First-principles data

| compound | symmetry | system | theory | remark | formation energy [eV] |
|---|---|---|---|---|---|
| Sc$_4$WRu$_5$ | P4/mmm | neutral antisite W on the Ru sublattice (WRu) (site 1 of 3), pure-element reservoirs, 40-atom supercell | PBEsol | - | 2.73 |
| Y$_4$Ga$_3$Al | Pmm2 | neutral vacancy on the Y sublattice (VY) (next to 2 Al and 5 Ga), pure-element reservoirs, 32-atom supercell | PBEsol | - | 3.57 |
| HfTiGe2O8 | Imm2 | neutral O vacancy (site 2 of 4), 24-atom cell, from the pure elements | AM05 | doubtful: it includes the strain energy of another functional's geometry | 3.91 |
| Hf$_2$Se$_3$Te | P2/m | neutral antisite Te on the Se sublattice (TeSe) (site 3 of 3), pure-element reservoirs, 24-atom supercell | LDA | doubtful: it includes the strain energy of another functional's geometry | 0.72 |